Calculated properties

When V₂MoO₈ [Cmm2] is calculated with r²SCAN+rVV10, the net moment per formula unit is 0.00 μB.

When Sc₃B [Pnma] is calculated with DFT-r2SCAN, the magnetic moment is 1.98 μB per formula unit.

When Sm₂Au₂CdH₂ [P4/mbm] is calculated with DFT-r2SCAN (remark: 4f moments left out), the net moment is 0.00 μB/formula unit.

We ran DFT-r2SCAN on VF₃Cl [Pm3̄m] (remark: doubtful: the run may have ended in a false, metastable or unconverged electronic or spin state; another spin order may be lower) and found that its magnetic moment is 1.85 μB/formula unit.

When D019 Co₃Mo [P6₃/mmc] is calculated with DFT-PBEsol (remark: other calculations of this phase find no net moment), the magnetic moment per formula unit is 0.76 μB.

When ThRhAlSi [Cmcm] is calculated with DFT-r2SCAN, the total spin moment is 0.00 μB per formula unit.

We ran DFT-r2SCAN on Rb₂KMn₃F₉ [P6₃/mmc] and found that its total spin moment is 0.00 μB per formula unit.

When SrO2 [C2] is calculated with DFT-r2SCAN, the net magnetic moment is 0.00 μB/formula unit.